Formula; Space group; System; Theory; Remark; Result
rhombohedral Ag8SF6; R-3, rhombohedral; -; DFT (r2SCAN); -; "Ag–F nearest-neighbor distance 2.18 Å; Ag–S nearest-neighbor distance 2.43 Å"
orthorhombic Al5Mn6Ti; Immm, orthorhombic; -; DFT (r2SCAN); -; volume per atom 14.2 Å³ per atom
triclinic Ga4Cu5; P-1, triclinic; -; DFT (r2SCAN); -; "plasma frequency 7.73 eV; r.m.s. Fermi speed 10.4 ×10⁵ m/s; product of electrical resistivity ρ and carrier mean free path λ 9.07 ×10⁻¹⁶ Ω m²; minimum plasma energy ħω_p 6.51 eV; max. plasma freq. 8.45 eV; ρλ along the most favorable axis 7.56 ×10⁻¹⁶ Ω m²"
orthorhombic Ru4Ta3Mg; Pmmm, orthorhombic; -; DFT (r2SCAN); metallic, and in good metals electrons carry most of the heat; "bulk/shear modulus ratio 2.16; longitudinal wave speed cL 5.42 km s⁻¹; transverse speed of sound 2.90 km s⁻¹; vm 3.24 km s⁻¹; Debye temp. 387 K; glass limit of κ_lat 1.0 W m-1 K-1"
monoclinic TbSeO3F; P21/m, monoclinic; -; DFT (r2SCAN); -; "density of states effective mass for electrons 2.3 m0; CB effective density of states at 300 K 8.5e+19 cm⁻³; ΔE to next CB 1.01 eV; effective mass of holes 2.2 m0; hole DOS effective mass 4.2 m0; effective density of states at the valence band edge at 300 K 2.1e+20 cm⁻³"
rhombohedral RbZn2BO3Br2; R32, rhombohedral; -; DFT (r2SCAN); -; "electron occupation of the 2p subshell per oxygen atom 5.2; occupied O 2p band center relative to the valence band maximum -3.01 eV; electron occupation of the 4p subshell per bromine atom 5.7; occupied Br 4p band center relative to the valence band maximum -0.80 eV"
K3Nb(O2)4; I-42m; holes; HSE06 + SOC; The holes are so heavy that they may hop rather than move in bands, which the calculation assumes; "S (600 K, doping 1e+18 cm⁻³) 796 uV/K; S (600 K, doping 1e+19 cm⁻³) 598 uV/K; S (600 K, doping 1e+20 cm⁻³) 399 uV/K; S (600 K, doping 1e+21 cm⁻³) 201 uV/K"
hexagonal AuSc3C2; P63/mmc, hexagonal; -; DFT (r2SCAN); -; "Vzz at the C nucleus 0.84 ×10²¹ V/m²; η of the EFG at C 0.00"